Calculations on rhombohedral La-Sc compound La4Sc in #166 with r2SCAN meta-GGA yield a ΔE_hull of 38 meV per atom, a cohesive energy of 3.91 eV per atom, an electronic density of states at the Fermi level N(E_F) of 1.05 per eV per atom, a Sommerfeld constant without mass enhancement of 12.40 mJ/(mol K²) and a D_calc of 5.65 g cm⁻³.
Calculations on cubic Co-Sn compound CoSn in #221 with PBEsol+DMFT yield a Sommerfeld parameter γ of 8.736 mJ/(mol K²).
Calculations on tetragonal Y-Mg-Pt compound YMg4Pt5 in #123 with r2SCAN meta-GGA yield a ΔE_hull of 62 meV per atom, a cohesive energy of 4.87 eV per atom, an electronic density of states at the Fermi level N(E_F) of 0.26 per eV per atom, a Sommerfeld constant without mass enhancement of 6.1 mJ/(mol K²), a D_calc of 11.51 g cm⁻³ and a SOC-corrected formation energy of -0.896 eV per atom.
Calculations on orthorhombic ordered W0.5Mo0.5Ru in #47 with PET-OMAD-S (machine-learned potential) yield a lowest optical-branch frequency at the BZ center (negative for an imaginary mode) of 80.78 cm⁻¹, a mean coefficient of linear thermal expansion at T = 300 K of 8.389 ppm/°C, a thermodynamic Grüneisen parameter γ_th at 300 K of 2.775, an isobaric heat capacity C_p at T = 300 K of 48.60 J/(mol K) and an entropy at 298.15 K of 70.30 J/(mol K).
With r2SCAN meta-GGA, we obtain for a-Ni–Ta–B (50 at.% Ni, 30 at.% Ta and 20 at.% B) (remark: a learned potential made the glass) a density of states N(E_F) of 0.61 per eV per atom and a bare linear-in-T coefficient of the electronic specific heat of 1.7 ×10⁻⁴ k_B/K per atom.
With PBEsol+DMFT, we obtain for rhombohedral Zr2V2C3N in #166 (at the lattice parameters of Ti2V2C3N) a Sommerfeld parameter γ of 8.504 mJ/(mol K²).
Calculations on monoclinic Mg-In-Sn compound Mg5In12Sn2 in #12 with r2SCAN meta-GGA yield a cohesive energy of 2.33 eV per atom, an electronic density of states at the Fermi level N(E_F) of 0.40 per eV per atom, a Sommerfeld constant without mass enhancement of 18.1 mJ/(mol K²), a D_calc of 6.02 g cm⁻³ and a SOC-corrected formation energy of -0.023 eV per atom.
Calculations on orthorhombic titanium iron boride (TiFeB2) in #38 with PBEsol+DMFT yield a Sommerfeld parameter γ of 34.752 mJ/(mol K²).